* L12 TiPt3 (space group Pm-3m): DFT-r2SCAN energy above hull 0.0 meV/atom, cohesive energy 6.35 eV/atom, states at Fermi level 0.25 per eV per atom, unenhanced Sommerfeld coefficient 2.36 mJ/(mol K²), density 17.44 g/cm³, formation energy with spin-orbit coupling -0.898 eV/atom
* Co₅Al (space group P4/mmm, No. 123): PBEsol+DMFT electronic heat capacity coefficient γ 203.34 mJ/(mol K²)
* RuAl₃ (space group Pm-3n, No. 223): DFT-PBEsol lowest optical phonon at the zone centre (negative if imaginary) 139.2 cm⁻¹, mean linear thermal expansion coefficient at 300 K 11.64 10⁻⁶/K, mean Grüneisen parameter at 300 K 2.064, heat capacity at constant pressure at 300 K 91.36 J/(mol K), entropy at 298.15 K 106.44 J/(mol K)
* HfAgZn14 (space group Amm2): DFT-r2SCAN energy above hull 77 meV/atom, cohesive energy 1.89 eV/atom, states at Fermi level 0.24 per eV per atom, unenhanced Sommerfeld coefficient 9.0 mJ/(mol K²), density 8.23 g/cm³, formation energy with spin-orbit coupling -0.021 eV/atom
* Ir3Pd2Cu (space group P-3m1), at 3 GPa: PBEsol+DMFT electronic heat capacity coefficient γ 17.886 mJ/(mol K²)
* CeRh6Si4 (space group P-6m2): DFT-r2SCAN energy above hull 0.0 meV/atom, cohesive energy 6.06 eV/atom, states at Fermi level 0.37 per eV per atom, unenhanced Sommerfeld coefficient 9.7 mJ/(mol K²), density 9.05 g/cm³
* ScHfN₂ (space group P4/mmm, No. 123), element: Hf: r2SCAN, harmonic ratio of the lowest phonon gap's upper edge to its lower (1 if there is no gap) by r2SCAN 1.18, zero-point energy by r2SCAN 67.1 meV per atom, vibrational entropy at 298 K by r2SCAN 71.2 J/(mol K), mean frequency of Hf's vibrations by r2SCAN 148 cm⁻¹, mean force constant of Hf by r2SCAN 258 N/m, root-mean-square displacement of Hf along one axis at 0 K by r2SCAN 0.0263 Å
* Ta5Nb4Pd (space group P4/mmm): DFT-r2SCAN energy above hull 47 meV/atom, cohesive energy 7.01 eV/atom, states at Fermi level 1.03 per eV per atom, unenhanced Sommerfeld coefficient 24.2 mJ/(mol K²), density 12.97 g/cm³, formation energy with spin-orbit coupling -0.054 eV/atom
* KCe₂Te₄Se₂ (space group C2/m, No. 12): r2SCAN+rVV10 energy above hull 52 meV/atom, cohesive energy 4.16 eV/atom, states at Fermi level 0.79 per eV per atom, unenhanced Sommerfeld coefficient 16.74 mJ/(mol K²), density 5.55 g/cm³, formation energy with spin-orbit coupling -1.384 eV/atom
* BaSrAg₂Sb₂ (space group P-3m1, No. 164): DFT-r2SCAN entropy at 298.15 K 280.74 J/(mol K)
* Ti₂Ta₄Nb₅ (space group P-1, No. 2): DFT-r2SCAN energy above hull 24 meV/atom, cohesive energy 6.65 eV/atom, states at Fermi level 1.36 per eV per atom, unenhanced Sommerfeld coefficient 35.3 mJ/(mol K²), density 10.86 g/cm³, formation energy with spin-orbit coupling 0.017 eV/atom
* Sc₂Ni₆Si, slab cut parallel to the (0001) plane, thickness ≈ 11 Å, indices referred to the ordered cell: PBEsol+DMFT electronic heat capacity coefficient γ 7.974 mJ/(mol K²)
* Ag₂(O₂)F₃ (space group P-1, No. 2): DFT-r2SCAN energy above hull 77 meV/atom, cohesive energy 2.84 eV/atom, states at Fermi level 0.07 per eV per atom, unenhanced Sommerfeld coefficient 1.19 mJ/(mol K²), density 5.20 g/cm³
* GaAl₃P₃As (space group Pmm2, No. 25): DFT-r2SCAN lowest optical phonon at the zone centre (negative if imaginary) 95.08 cm⁻¹, mean linear thermal expansion coefficient at 300 K 3.892 10⁻⁶/K, mean Grüneisen parameter at 300 K 0.604, heat capacity at constant pressure at 300 K 169.44 J/(mol K), entropy at 298.15 K 185.12 J/(mol K)
* AlCo₂Cu₄ (space group P1, No. 1): PBEsol+DMFT electronic heat capacity coefficient γ 37.177 mJ/(mol K²)
* SrAgF₄ (space group I4/mcm, No. 140): DFT-r2SCAN vibrational entropy (50 K) 17.4 J/(mol K), vibrational entropy (100 K) 55.2 J/(mol K), vibrational entropy (200 K) 124.2 J/(mol K), vibrational entropy (298 K) 175.2 J/(mol K), vibrational entropy (600 K) 273.6 J/(mol K), vibrational entropy (1000 K) 348.6 J/(mol K)